{"formula": "rhombohedral H3O15Ru3S2", "sg": "R3m", "xc": "r2SCAN+rVV10", "remark": "the magnetic order is undecided", "net moment [μB/formula unit]": 1.35}
{"formula": "YbVO4", "sg": "I41/amd", "xc": "AM05", "net moment [μB/formula unit]": 1.00}
{"formula": "tetragonal FePb4S2Te3", "sg": "I4mm", "xc": "PBEsol", "remark": "another spin order may be lower", "net moment [μB/formula unit]": 4.00}
{"formula": "L21 Fe2MnSi", "xc": "PBEsol", "remark": "other calculations of this phase find no net moment", "net moment [μB/formula unit]": 3.00}
{"formula": "monoclinic Ca4Li5MgN8PSi", "sg": "Pm", "xc": "PBE0", "net moment [μB/formula unit]": 0.00}
{"formula": "In2Ga3TiSb6", "sg": "Pmm2", "xc": "PBE", "remark": "another spin order may be lower", "net moment [μB/formula unit]": 0.94}
{"formula": "rhombohedral IrSiTe3", "sg": "R-3", "xc": "vdW-DF3-opt2", "net moment [μB/formula unit]": 0.00}
{"formula": "orthorhombic LaRh5Si2", "sg": "Immm", "xc": "PBEsol", "net moment [μB/formula unit]": 0.00}
{"formula": "hexagonal Hg2Ho", "sg": "P6/mmm", "xc": "PBEsol", "remark": "4f moments left out", "net moment [μB/formula unit]": 0.00}
{"formula": "rhombohedral Cs4InPb8Rb", "sg": "R-3m", "xc": "r2SCAN+rVV10", "net moment [μB/formula unit]": 0.00}
{"formula": "hexagonal GaMn3", "sg": "P63/mmc", "xc": "LDA", "net moment [μB/formula unit]": 2.34}
{"formula": "tetragonal Ni5Pd2Pt", "sg": "P4/mmm", "xc": "PBE", "remark": "another spin order may be lower", "net moment [μB/formula unit]": 4.34}
{"formula": "rhombohedral CGaMn6", "sg": "R-3", "xc": "r²SCAN", "net moment [μB/formula unit]": 0.00}
{"formula": "orthorhombic MnO3Yb", "sg": "Pnma", "xc": "r2SCAN+U", "remark": "the magnetic order is undecided", "net moment [μB/formula unit]": 3.0}
{"formula": "monoclinic Ba2MnO6Ru", "sg": "C2/m", "xc": "HSE06", "net moment [μB/formula unit]": 0.00}
{"formula": "monoclinic Ca2O8V3", "sg": "C2/m", "xc": "r2SCAN+U", "net moment [μB/formula unit]": 3.00}